DFT results

formula  space group  case  theory  result
monoclinic Fe$_{2}$Co$_{5}$Pt$_{5}$  #12  -  DFT-r2SCAN  Fermi-level density of states g(E$_{F}$) in the presence of SOC 0.65 per eV per atom; atomization energy per atom with SOC 4.98 eV atom⁻¹
Ca2CdSb2  Pnma  at 300 K  r²SCAN+rVV10  cubic anharmonicity of the forces at classical thermal amplitudes as a percentage of the harmonic term 20; four-phonon share of heat-carrying phonon scattering in per cent 23; percentage of lattice thermal conductivity from wave-like tunnelling 23
hexagonal NaGaMo$_{3}$O$_{8}$  #186  -  r²SCAN+U  magnetic moment 0.0 Bohr magnetons per atom
monoclinic monostrontium ruthenate  #12  -  DFT-r2SCAN  strontium electric field gradient (V$_{zz}$) 6.43 ×10²¹ V/m²; η$_{Q}$(Sr) 0.69; unsigned quadrupole coupling constant (QCC) of Sr 47.4 MHz; max. NQR freq. (Sr) 7.59 MHz; ruthenium electric field gradient (V$_{zz}$) 8.57 ×10²¹ V/m²; η$_{Q}$(Ru) 0.37
AgCd2InS4  I-42m  -  r²SCAN+rVV10  linear pressure coefficient of E$_{g}$ 26.2 meV/GPa; theoretical volume deformation potential of the band gap a$_{V}$ -1.64 eV; theoretical derivative of the smallest direct gap with respect to ln V -1.64 eV; bulk modulus B 62.7 GPa
trigonal SrMoF$_{6}$  #149  -  AM05  softest optical mode frequency at q = 0 (negative if unstable) 27.00 1/cm
orthorhombic BaSrCdAs$_{2}$  #36  -  DFT-HSE06  softest optical mode frequency at q = 0 (negative if unstable) 61.83 1/cm
monoclinic AgAs$_{2}$O$_{6}$  #12  -  DFT-r2SCAN  hull distance 7 meV atom⁻¹; cohesive energy of the solid 3.89 eV atom⁻¹; crystallographic density D$_{x}$ 5.94 g/cm^3
tetragonal Sc$_{3}$Cu$_{2}$Zn  #123  uniaxially strained by +1% along [110], zero transverse strain  MACE-MPA-0 (machine-learned potential)  softest optical mode frequency at q = 0 (negative if unstable) 87.87 1/cm
cubic ordered Ta$_{0.5}$Nb$_{0.5}$Fe$_{2}$  #216  -  DFT-r2SCAN  Drude plasma frequency 4.14 eV; Fermi velocity v$_{F}$ (rms) 2.92 ×10⁵ m/s; figure of merit ρ$_{0λ}$ 9.04 ×10⁻¹⁶ Ω m²; transport spin polarization P$_{t}$ 12 %
trigonal CsAgRhF$_{6}$  #149  -  DFT-HSE06  magnitude of the largest Rh magnetic moment within atomic spheres 0.62 μ_B
tetragonal Sc$_{2}$ZrInN  #123  -  DFT-r2SCAN  average interband ε₂ between 800 and 2500 nm 9.2